First-principles data

r2SCAN with HSE06 band edges predicts that interstitial O in Y2WO6 [P212121] has a N_unpaired (q = +2) of 0.00, a N_unpaired (q = +1) of 1, a N_unpaired (q = 0) of 0.00 and a N_unpaired (q = -2) of 0.00.
r2SCAN with HSE06 band edges gives interstitial O in AgBiCr2O8 [I-4] (remark: By its imaginary polar vibration the perfect crystal would distort at 0 K, and these numbers are for the undistorted form) a N_unpaired (q = 0) of 0.00 and a N_unpaired (q = -2) of 0.00.
r2SCAN+rVV10 with HSE06 band edges gives a Li substitutional on Zn (Li_Zn) in MgHgZn2Se4 [I-42m] (remark: further charges may be stable) a N_unpaired (q = 0) of 1 and a N_unpaired (q = -1) of 0.00.
r2SCAN+rVV10 with HSE06 band edges predicts that a Se substitutional on As (Se_As) in SrAs [P-62m] (4h site at (1/3, 2/3, 0.21)) (remark: further charges may be stable) has a N_unpaired (q = 0) of 1 and a N_unpaired (q = -1) of 0.00.
r2SCAN with HSE06 band edges predicts that K on Ba's site in BaGa4O7 [Pmn21] (remark: further charges may be stable) has a N_unpaired (q = 0) of 1 and a N_unpaired (q = -1) of 0.00.
r2SCAN with HSE06 band edges predicts that a native Be interstitial (Be_i) in BeSeO3·H2O [P2_12_12_1] has a N_unpaired (q = +2) of 0.00, a N_unpaired (q = +1) of 1, a N_unpaired (q = 0) of 0.00, a N_unpaired (q = -1) of 1 and a N_unpaired (q = -2) of 0.00.
r2SCAN with HSE06 band edges gives a Rh substitutional on In (Rh_In) in ZnInGaO4 (IGZO) [R3m] a N_unpaired (q = +2) of 2, a N_unpaired (q = +1) of 1 and a N_unpaired (q = 0) of 0.00.
r2SCAN with HSE06 band edges gives a Ti substitutional on Ta (Ti_Ta) in Sr2GaTaO6 (strontium gallium tantalate) [I4/m] a N_unpaired (q = +1) of 0.00, a N_unpaired (q = 0) of 1, a N_unpaired (q = -1) of 0.00 and a N_unpaired (q = -2) of 1.